Simulation summary

Within r²SCAN shifted to the HSE06 gap, α-PbO2-type MgF2 is found to have a static refractive index n(0) of 1.38, an ion-clamped dielectric constant of 1.90, an index of refraction n for 589 nm light of 1.38, a birefringence in the long-wavelength limit of 0.009, a birefringence at a wavelength of 589 nm of 0.009 and an Abbe's number of 130. When MgF2 (P42/mnm) is measured, the refractive index is 1.385 (at 546 nm) and the size of the birefringence is 0.012 (single crystal, at 589.3 nm). When MgF2 (rutile, P42/mnm) is measured, the electronic permittivity is 1.91.
Within r²SCAN+U+rVV10 shifted to the HSE06 gap, MgMnI4 in C2/m, no. 12 is found to have a static refractive index n(0) of 2.11, an ion-clamped dielectric constant of 4.45, an index of refraction n for 589 nm light of 2.18, a birefringence in the long-wavelength limit of 0.044, a birefringence at a wavelength of 589 nm of 0.053 and an Abbe's number of 21.